Calculated properties

Formula & Symmetry & Theory & Result \\
\hline
CsSrNbO₄ & P2₁/m & r2SCAN shifted to the HSE06 gap & refractive index at 589 nm (along b) 1.71; refractive index at 589 nm (nearly perpendicular to the ab plane) 1.73; refractive index at 589 nm (at 3° from a) 1.79 \\
MgH₂Cl₂ & C2/m & r2SCAN+rVV10 shifted to the HSE06 gap & refractive index at 589 nm (at 13° from c) 1.57; refractive index at 589 nm (along b) 1.59; refractive index at 589 nm (at 14° from a) 1.62 \\
Cs₄SnS₄ & P4₂/nmc & r2SCAN+rVV10 shifted to the HSE06 gap & refractive index at 589 nm (across c) 1.99; refractive index at 589 nm (along c) 1.98 \\
FeV(P₂O₇)₂ & P1 & r2SCAN+U shifted to the HSE06 gap & refractive index at 589 nm (at 38° from b) 2.02; refractive index at 589 nm (at 24° from a) 2.09; refractive index at 589 nm (at 40° from c) 2.35 \\
MgHTe & C2/m & r2SCAN+rVV10 shifted to the HSE06 gap & refractive index at 589 nm (at 10° from c) 2.22; refractive index at 589 nm (along b) 2.30; refractive index at 589 nm (at 11° from a) 2.32 \\
C₁₂H₁₂Br₂N₂Zn & P-1 & r2SCAN+rVV10 shifted to the HSE06 gap & refractive index at 589 nm (at 38° from a) 1.69; refractive index at 589 nm (at 38° from c) 1.81; refractive index at 589 nm (at 52° from b) 1.88 \\
LiAgCu₂Br₄ & I-42m & r2SCAN+rVV10 shifted to the HSE06 gap & refractive index at 589 nm (across c) 2.03; refractive index at 589 nm (along c) 2.01 \\
AlVMoO₇ & Pnma & r2SCAN shifted to the HSE06 gap & refractive index at 589 nm (along a) 1.97; refractive index at 589 nm (along b) 2.04; refractive index at 589 nm (along c) 1.99 \\
Ba₂Ca₂BiSbS & I4mm & r2SCAN shifted to the HSE06 gap + spin-orbit coupling & refractive index at 589 nm (across c) 3.52; refractive index at 589 nm (along c) 3.79 \\
NaLi₂AuO₂ & Pnnm & r2SCAN shifted to the HSE06 gap & refractive index at 589 nm (along a) 2.07; refractive index at 589 nm (along b) 2.13; refractive index at 589 nm (along c) 2.25 \\
Sr₃BiMnO₆ & P2₁/c & r2SCAN+U shifted to the HSE06 gap & refractive index at 589 nm (along b) 2.03; refractive index at 589 nm (at 13° from c) 2.09; refractive index at 589 nm (at 32° from a) 2.11 \\
AcZn3N3 & P63/m & r2SCAN shifted to the HSE06 gap & refractive index at 589 nm (across c) 2.61; refractive index at 589 nm (along c) 2.64 \\